{"formula": "Hg13Cd2", "sg": "R-3m", "xc": "r²SCAN", "net magnetic moment μ [μ_B/atom]": 0.00}
{"formula": "Ba2Ti2Te5", "sg": "P-1", "xc": "r²SCAN", "remark": "the magnetic order is undecided", "net magnetic moment μ [μ_B/atom]": 0.22}
{"formula": "Sc5Rh2", "sg": "P63/mmc", "xc": "r²SCAN", "net magnetic moment μ [μ_B/atom]": 0.19}
{"formula": "Ni6FeO7 (nickel iron oxide)", "sg": "R-3, No. 148", "xc": "r²SCAN+U", "net magnetic moment μ [μ_B/atom]": 0.00}
{"formula": "Tl2SrPu3O12 (thallium strontium plutonium oxide)", "sg": "P-1, No. 2", "xc": "r²SCAN+U", "net magnetic moment μ [μ_B/atom]": 0.11}
{"formula": "As1 Np1 S1", "sg": "P4/nmm, No. 129", "case": "biaxial ε_∥ = +1%, (001) plane", "xc": "r²SCAN", "net magnetic moment μ [μ_B/atom]": 1.27}
{"formula": "Cr3AgO8 (chromium silver oxide)", "sg": "C2/m, No. 12", "xc": "TASK", "net magnetic moment μ [μ_B/atom]": 0.25}
{"formula": "Y6RuSn2 intermetallic", "sg": "P-62m, No. 189", "xc": "r²SCAN", "net magnetic moment μ [μ_B/atom]": 0.11}
{"formula": "Cu2 O10 P2 U1", "sg": "C2/m, No. 12", "xc": "r²SCAN", "net magnetic moment μ [μ_B/atom]": 0.00}
{"formula": "Pr2Co15Ga2 intermetallic", "sg": "R-3m, No. 166", "xc": "r²SCAN", "remark": "4f moments left out", "net magnetic moment μ [μ_B/atom]": 1.26}
{"formula": "Ce1 H2 I4 La1", "sg": "P-6m2, No. 187", "xc": "r²SCAN+rVV10", "net magnetic moment μ [μ_B/atom]": 0.12}
{"formula": "Ag16 Al7 B8 Se32 Tl1", "sg": "P-4, No. 81", "xc": "r²SCANh", "net magnetic moment μ [μ_B/atom]": 0.00}
{"formula": "L10 FeCo", "sg": "P4/mmm", "xc": "PBEsol+SOC", "net magnetic moment μ [μ_B/atom]": 2.25, "experiment": "FeCo (Pm-3m): saturation moment per atom = 2.42 μB (ordered alloy)"}
{"formula": "MnAu2Al intermetallic", "sg": "Pmmm, No. 47", "xc": "HISS", "net magnetic moment μ [μ_B/atom]": 0.00, "experiment": "MnAu2Al (Fm-3m): saturation moment per atom = 0.775 μB"}
{"formula": "Na15Al17Se32", "sg": "P1", "xc": "r²SCAN", "net magnetic moment μ [μ_B/atom]": 0.00}
{"formula": "SnTaO3", "sg": "C2", "xc": "r²SCAN", "net magnetic moment μ [μ_B/atom]": 0.00}